DFT results

r2SCAN+rVV10 run on La4CSe3 (space group P2/c) finished: occupied Se 4p band center relative to the Fermi level = -4.08 eV
r2SCAN+rVV10 run on Y6AsTe3S2 (space group C2/m) finished: occupied Te 5s band center relative to the Fermi level = -12.49 eV, number of electrons in occupied 5p states per Te atom = 4.6, occupied Te 5p band center relative to the Fermi level = -4.07 eV, number of electrons in occupied 3p states per S atom = 4.6, occupied S 3p band center relative to the Fermi level = -5.56 eV
r2SCAN run on Pa2NiC2 (space group I4/mmm) finished: occupied C 2p band center relative to the Fermi level = -2.97 eV
r2SCAN run on NpCo2GeC (space group Cmcm) finished: occupied Ge 4s band center relative to the Fermi level = -9.41 eV, number of electrons in occupied 4p states per Ge atom = 2.9, occupied Ge 4p band center relative to the Fermi level = -3.60 eV, number of electrons in occupied 2p states per C atom = 3.0, occupied C 2p band center relative to the Fermi level = -4.18 eV
r2SCAN+rVV10 run on Y5BiTe4 (space group I4/mmm) finished: occupied Te 5s band center relative to the Fermi level = -12.99 eV, number of electrons in occupied 5p states per Te atom = 4.5, occupied Te 5p band center relative to the Fermi level = -4.69 eV
r2SCAN run on TlCoMnSe3 (space group P21/m) finished: occupied Mn 3d band center relative to the Fermi level = -3.46 eV, number of electrons in occupied 4p states per Se atom = 4.7, occupied Se 4p band center relative to the Fermi level = -3.08 eV
r2SCAN+U+rVV10 run on TlCu2OsCl8 (space group P-1) finished: occupied Os 5d band center relative to the Fermi level = -3.87 eV, number of electrons in occupied 3p states per Cl atom = 5.4, occupied Cl 3p band center relative to the Fermi level = -3.57 eV